demicheleite-(Cl) (BiSCl) (space group Pnma) (temperature: 300, bands: hse06, carriers: electrons, doping: 19) was studied in AMSET (r2SCAN's bands fitted to HSE06's, with spin-orbit coupling), where its AMSET electron drift mobility at T = 300 K equals 10 cm2/V·s, its electron drift mobility along the second-best axis at T = 300 K from AMSET equals 7 cm2/V·s, its POP share of the total electron scattering rate at 300 K (pure crystal) equals 98 %, its Fröhlich scattering rate for electrons in the pristine material at 300 K equals 232.8 per ps and its AMSET-predicted Seebeck coefficient α at 300 K for 10¹⁹ cm⁻³ electron doping equals -264 μV K⁻¹.

orthorhombic Li2Hg2Te3 (space group Imm2, #44) (temperature: 300, carriers: electrons, doping: 19) was studied in AMSET in r2SCAN with spin-orbit coupling, where its AMSET electron drift mobility at T = 300 K equals 289 cm2/V·s, its AMSET-predicted Seebeck coefficient α at 300 K for 10¹⁹ cm⁻³ electron doping equals -78 μV K⁻¹ and its peak n-type thermoelectric power factor S²σ at 300 K from AMSET equals 4.9 μW/(cm K²).